Simulation summary

1. Ca4MnF10 (R-3m), (10-11) surface plane, outermost layer F, subsurface F, Ca, F, Ca, F, F and Mn, from the bulk band edges: r²SCAN+U surface ionization potential (IP) 7.5 eV
2. Ba2Ag2NiO2Se2 (I4/mmm), (001) surface plane, outermost layer a half layer of Se, subsurface Ba, from the bulk band edges: hybrid DFT (HSE06) surface ionization potential (IP) 5.2 eV
3. full-Heusler Ru2CrGe, (111) surface plane, outermost layer Ru, subsurface Cr, from the bulk band edges: hybrid DFT (HSE06) surface ionization potential (IP) 3.9 eV
4. KAsSeO6 (P312), (11-20) surface plane, 9.7 Å slab: hybrid DFT (HSE06) surface ionization potential (IP) 8.4 eV
5. LiCaMgAlS4 (Pc), (010) surface plane: DFT (r2SCAN) surface ionization potential (IP) 6.1 eV
6. sodium dichromate(VI) (P-1), (011) surface plane, outermost layer a half layer of O, subsurface O, Cr, a half layer of O and Na2CrO3, from the bulk band edges: DFT (r2SCAN) surface ionization potential (IP) 8.2 eV
7. Rb2PbCr2O8 (R-3m), (01-12) surface plane, outermost layer Rb, subsurface O and O, from the bulk band edges: DFT (r2SCAN) surface ionization potential (IP) 5.2 eV
8. ZnScRhO4 (Imma), (011) surface plane, outermost layer a half layer of Sc, subsurface Zn, from the bulk band edges: hybrid DFT (HSE06) surface ionization potential (IP) 4.1 eV
9. BaSrCu2O4 (Amm2), (100) surface plane, outermost layer BaCuO2, subsurface SrCuO2, from the bulk band edges: hybrid DFT (HSE06) surface ionization potential (IP) 4.0 eV
10. Sc3MoN4 (P2/c), (110) surface plane, 7.9 Å slab: DFT-PBEsol surface ionization potential (IP) 2.6 eV
11. Ta4Rh5Sb5 (I-4), (312) surface, ending in Sb (out of RhSb) over Ta2Rh3Sb (out of Ta4Rh4Sb4) and RhSb, from the bulk band edges: hybrid DFT (HSE06) surface ionization potential (IP) 4.9 eV
12. trigonal elemental selenium (P3121), (11-20) surface plane, outermost layer 2 Se, subsurface Se, from the bulk band edges: r²SCAN+rVV10 surface ionization potential (IP) 5.2 eV [expt.: Se (P3121): surface ionisation energy 6 eV (photoemission threshold)]
13. CsAgBr2, (100) film, about 10 Å thick, with Li for the outermost Ag: PBEsol+D3(BJ) ionization potential (IP) 5.2 eV
14. As2Te3O11 (P-1), (01-1) surface, ending in Te3O8 over 3 O, from the bulk band edges: r²SCAN+rVV10 surface ionization potential (IP) 6.8 eV
15. BaH2TeO2F4 (Pmn21), (110) surface plane, outermost layer a half layer of H2F2, subsurface F, from the bulk band edges: DFT (r2SCAN) surface ionization potential (IP) 6.9 eV
16. strontium dioxide (Pnma), (201) surface plane, outermost layer O, subsurface Sr, from the bulk band edges: hybrid DFT (HSE06) surface ionization potential (IP) 4.7 eV
17. perovskite strontium hafnium sulfide (Pnma), (010) surface plane, outermost layer SrS, subsurface S, from the bulk band edges: hybrid DFT (HSE06) surface ionization potential (IP) 4.8 eV
18. Ca3Bi2Te6 (R-3m), (0001) surface plane, outermost layer Te, subsurface Bi, from the bulk band edges: r²SCAN+rVV10 surface ionization potential (IP) 5.3 eV
19. HfZr2SiC4 (P3m1), (11-20) surface plane, 5.2 Å slab: DFT-PBEsol surface ionization potential (IP) 3.1 eV
20. BaNiF6 (R-3m), (11-20) surface, ending in 2 F over BaNiF2, from the bulk band edges: hybrid DFT (HSE06) surface ionization potential (IP) 10.6 eV
21. AgBi3O2(PO4)2 (P1), (001) surface plane, outermost layer Ag, subsurface O, from the bulk band edges: DFT (r2SCAN) surface ionization potential (IP) 5.4 eV
22. LaAsS3 (Pna21), (100) surface plane, outermost layer S, subsurface S, from the bulk band edges: DFT (r2SCAN) surface ionization potential (IP) 5.6 eV
23. K3Ta2S11 (C2/c), (11-1) surface, ending in KS over KS and S, from the bulk band edges: r²SCAN+rVV10 surface ionization potential (IP) 4.8 eV
24. BiIn3Se6 (P21/m), (010) surface plane, 4.1 Å slab: r²SCAN+rVV10 surface ionization potential (IP) 6.0 eV
25. 1:2 ordered perovskite barium magnesium niobium oxide, (01-12) surface plane, outermost layer a half layer of O, subsurface BaNbO, from the bulk band edges: hybrid DFT (HSE06) surface ionization potential (IP) 6.4 eV
26. Rb2NaYH6 (Fm-3m), (100) surface plane: DFT (r2SCAN) surface ionization potential (IP) 4.4 eV
27. Y2ZnO4 (C2/m), (100) surface plane: DFT (r2SCAN) surface ionization potential (IP) 6.6 eV
28. CPO-27-Cu (C8H2Cu2O6), (02-21) surface plane, outermost layer O, subsurface 2 O (out of HCO2), HC (out of HCO2) and Cu, from the bulk band edges: hybrid DFT (HSE06) surface ionization potential (IP) 6.9 eV
29. Sr3Fe2O5 (Immm), (101) surface plane, outermost layer a half layer of O, subsurface FeO, O and Sr, from the bulk band edges: hybrid DFT (HSE06) surface ionization potential (IP) 4.8 eV
30. HfTeH2 (R3m), (11-20) surface plane, 10.6 Å slab: DFT (r2SCAN) surface ionization potential (IP) 5.0 eV
31. C12H10O2PbS2 (P21/c), (102) surface plane, outermost layer a half layer of H, subsurface a half layer of H, a half layer of HC, a half layer of C, a half layer of CS, a half layer of C, a half layer of C, a half layer of O, a half layer of PbH2C2, a half layer of O, a half layer of C, a half layer of C, a half layer of CS, a half layer of C, a half layer of HC, a half layer of H, a half layer of H and H, from the bulk band edges: r²SCAN+rVV10 surface ionization potential (IP) 5.0 eV
32. Zr2N2S (P63/mmc), (0001) surface, ending in half a plane of S over Zr, from the bulk band edges: hybrid DFT (HSE06) surface ionization potential (IP) 6.7 eV